Calculated properties

We ran r2SCAN+U on CoFe<sub>2</sub>V<sub>3</sub>(PO<sub>4</sub>)<sub>6</sub> [P1] and found that its net magnetic moment μ is 0.1 μ_B/atom.

We ran r2SCAN+rVV10 on Ba<sub>5</sub>Sb<sub>2</sub>OS [P4/mmm] and found that its electron DOS mass m<sub>de</sub> is 0.34 mₑ, its electron effective density of states (Nc) at room temperature is 5.1e+18 cm^-3, its energy separation to the next conduction band is 0.34 eV, its effective mass of holes is 0.36 mₑ, its valence band DOS mass is 0.85 mₑ and its valence band effective density of states N<sub>v</sub> at room temperature is 2e+19 cm^-3.

We ran r2SCAN+rVV10 on BaAgScTe3 [P21/m] (at 300 K) and found that its 50% quantile of the κ<sub>L</sub>-weighted phonon frequency distribution is 27 cm-1 and its 90% quantile of the κ<sub>L</sub>-weighted phonon frequency distribution is 97 cm-1.

When the (110) surface plane of Ti<sub>3</sub>Ni<sub>4</sub>Sb<sub>4</sub> [I-42m] (outermost layer Ni, subsurface Ti<sub>2</sub>Sb<sub>2</sub>, from the bulk band edges) is calculated with r2SCAN, the surface EA is 4.0 eV.

When gadolinium oxyhydroxide [P2<sub>1</sub>/m] is calculated with r2SCAN, the net magnetic moment μ is 0.0 μ_B/atom.

We ran r2SCAN on Ca<sub>7</sub>MgZn<sub>2</sub> [I4/mmm] and found that its E<sub>form</sub> is 0.0 eV per atom.

When a chlorine interstitial (Cl<sub>i</sub>) in HgCd<sub>3</sub>Cl<sub>8</sub> [R-3m] (reservoirs: phases into which the host would decompose) is calculated with r2SCAN+rVV10 with HSE06 band edges, the formation energy ΔE<sub>f</sub> with the Fermi level at the center of the bandgap is 2.58 eV.

We ran r2SCAN+rVV10 on Rb<sub>3</sub>KW<sub>2</sub>S<sub>8</sub> [P-3m1] and found that its energy above the ground-state hull is 66 meV per atom, its cohesive energy is 4.29 eV per atom, its ρ is 3.44 g/cm3 and its formation energy per atom including spin-orbit coupling is -1.085 eV per atom.

We ran r2SCAN+U on Na<sub>2</sub>MoF<sub>6</sub> [P4<sub>2</sub>/mnm] and found that its occupation n_4d per Mo atom is 3.4, its centre of gravity of the occupied Mo 4d states with respect to the top of the valence band is -3.81 eV, its occupation n_2p per F atom is 5.6 and its centre of gravity of the occupied F 2p states with respect to the top of the valence band is -4.13 eV.

We ran r2SCAN+rVV10 on C<sub>12</sub>H<sub>12</sub>FN<sub>5</sub>O<sub>3</sub> [P-1] and found that its mean net atomic charge of C from Bader analysis is 0.59 e, its mean net atomic charge of H from Bader analysis is 0.34 e, its mean net atomic charge of O from Bader analysis is -1.26 e, its mean net atomic charge of N from Bader analysis is -1.34 e and its mean net atomic charge of F from Bader analysis is -0.69 e.

When Ba2MgPt2Sn3 [Cm] is calculated with r2SCAN, the average Bader volume per Ba atom is 28.8 Å³, the average Bader volume per Mg atom is 9.9 Å³, the average Bader volume per Pt atom is 31.3 Å³ and the average Bader volume per Sn atom is 29.0 Å³.

When BiAsO<sub>3</sub> [P2<sub>1</sub>/c] is calculated with r2SCAN+rVV10, the root mean square displacement (RMSD) of O along the crystallographic a axis at 298 K is 0.111 Å, the b-axis RMS displacement of O at 298 K is 0.134 Å and the r.m.s. amplitude of thermal vibration of O along the c-axis at T = 298 K is 0.101 Å.

When Nb<sub>3</sub>MoSeS<sub>7</sub> [R3m] is calculated with r2SCAN+rVV10, the product of resistivity and electron mean free path along the least favourable axis is 598 ×10⁻¹⁶ Ω m² and the transport spin polarization P<sub>t</sub> is 18 %.

When Cd<sub>2</sub>HgZn<sub>3</sub>S<sub>6</sub> [P3m1] is calculated with HSE06, the a-axis length is 3.991 Å, the unit cell dimension c is 19.75 Å, the ρ is 4.960 g/cm3 and the ⟨d<sub>NN</sub>⟩ is 2.409 Å.

We ran r2SCAN+rVV10 on Pr<sub>2</sub>Nd<sub>2</sub>NBr<sub>2</sub>Cl<sub>3</sub> [C2/m] (remark: 4f levels left out) and found that its computed band gap is 0.0 eV.

When K<sub>2</sub>Ca<sub>3</sub>Si<sub>3</sub>O<sub>10</sub> [P-1] is calculated with r2SCAN, the effective mass m<sub>n</sub>* for electrons 8° away from [110] is 0.51 mₑ, the effective mass m<sub>n</sub>* for electrons 27° away from [1−10] is 0.52 mₑ and the conduction-band effective mass at 10° from the c axis is 0.57 mₑ.

We ran r2SCAN on Ni2GaAl [Fm-3m] and found that its electron-phonon coupling strength λ is 0.357 and its electron MFP at room temperature is 13.84 nm.

We ran r2SCAN on the (110) surface of MnGe [P213] and found that its work function Φ is 4.7 eV.

When rhenium trichloride [R-3m] is calculated with RPBE (remark: it relaxed far from the starting structure), the E<sub>form</sub> is -0.7 eV per atom. Experiment gives it a formation enthalpy of -264 kJ/mol (298 K).

We ran BEEF-vdW on Y<sub>3</sub>Co<sub>7</sub>Pd<sub>2</sub> [R-3m] (remark: doubtful: it includes the strain energy of another functional's geometry) and found that its E<sub>form</sub> is -0.2 eV per atom.

When ZrAs<sub>2</sub>O<sub>6</sub>F<sub>2</sub> [P-3m1] (in the ZrP<sub>2</sub>O<sub>6</sub>F<sub>2</sub> lattice) is calculated with r2SCAN+D3(BJ), the computed minimum direct band gap is 4.783 eV.

We ran r2SCAN on PtAg<sub>5</sub> [Cmmm] and found that its interband contribution to ε<sub>2</sub> at 0.5 eV is 82, its interband contribution to ε<sub>2</sub> at 0.75 eV is 56, its interband contribution to ε<sub>2</sub> at 1 eV is 18, its interband contribution to ε<sub>2</sub> at 1.25 eV is 11, its interband contribution to ε<sub>2</sub> at 1.5 eV is 7.8 and its interband contribution to ε<sub>2</sub> at 2 eV is 8.8.

When AgCuNi2F8 [Cmmm] is calculated with r2SCAN+U, the E<sub>form</sub> is -1.9 eV per atom.

When MoN2 [P63/mmc] is calculated with r2SCAN, the high-frequency relative permittivity is 15.9, the ionic contribution to the dielectric constant is 0.04, the RI is 3.99, the n<sub>max</sub> − n<sub>min</sub> is 0.566, the reflectance R (hν < E<sub>g</sub>) is 0.359 and the electronic polarizability is 5.63 Å³ per formula unit.